tetragonal BiCuBa2O6 [No. 139], v_{Bi}[0], 40-atom supercell, referenced to the pure elements
functional: MACE-MPA-0 (machine-learned potential)
remark: doubtful: it relaxed to a cell whose proportions differ from the given one's by over 8%
formation energy E_f: 6.1 eV